First-principles data

Q: What does DFT (r2SCAN) give for scandium uranium oxide (Sc6UO12) (R-3)?
A: The calculated least direct gap is 2.36 eV and the calculated band gap with spin-orbit coupling is 2.01 eV.

Task: estimate the DFT (r2SCAN) result for dysprosium gold antimonide (Dy3Au3Sb4) (I-43d) (at 300 kelvin).
Answer: frequency below which heat is carried (50%) 25 cm-1 and frequency below which heat is carried (90%) 69 cm-1

Task: estimate the vdW-DF-cx result for manganese metasilicate clinopyroxene.
Answer: formation energy -2.27 eV/atom
Experimentally, MnSiO3 (rhodonite, P-1) has a formation enthalpy of -1318 kJ/mol, or -2.7322 eV/atom (298 K).

Task: estimate the DFT (r2SCAN) result for Mg7(HPO4)4(PO4)2 (P-1).
Answer: electron effective mass 0.49 m_e

Task: estimate the DFT (r2SCAN) result for a Ta dopant on a W site in rubidium tungsten chloride (RbWCl6) (R-3m) (1 out of 4).
Answer: lattice constant a 9.597 Å, lattice constant c 8.628 Å, mean distance from the doped site to its 6 nearest neighbours 2.358 Å and change in volume per atom 1.263 %

Q: What does DFT (r2SCAN) give for lanthanum silver nitride (La4Ag2N) (C2/m)?
A: The plasma frequency is 2.52 eV, the rms Fermi velocity is 3.09 ×10⁵ m/s, the resistivity times mean free path is 25.6 ×10⁻¹⁶ Ω m², the lowest plasma frequency is 2.32 eV, the highest plasma frequency is 2.83 eV and the resistivity times mean free path along best axis is 20.7 ×10⁻¹⁶ Ω m².

Task: estimate the DFT (r2SCAN) result for YRhSn2 (Cmcm).
Answer: elastic constant (C44) 29.0 GPa, elastic constant (C55) 77.3 GPa and elastic constant (C66) 33.8 GPa

Q: What does DFT (r2SCAN) give for the Ba-Sr-Mg-In compound Ba2SrMg2In2 (R-3m)?
A: The volume is 35.1 Å³/atom.

Q: What does r2SCAN+rVV10 give for Fd-3m La2Sn2O7(100)/Fm-3m CaO(100)?
A: The shortest distance across is 1.96 Å.

Task: estimate the DFT-PBEsol result for the K-Co-Ga compound K2Co3Ga13 (Pmma).
Answer: density 5.99 g/cm³, energy above competing phases 38 meV/atom and states at Fermi level 0.31 per eV per atom

Q: What does DFT (r2SCAN) give for strontium copper scandium fluoride (SrCuScF6) (P-1)?
A: The volume is 14.0 Å³/atom.

Task: estimate the DFT (r2SCAN) result for amorphous Zr0.8Si0.2O2 on a Si substrate (remark: a learned potential made the glass; this method failed its lab check).
Answer: insulator density 4.483 g/cm³ and insulator's optical permittivity 3.846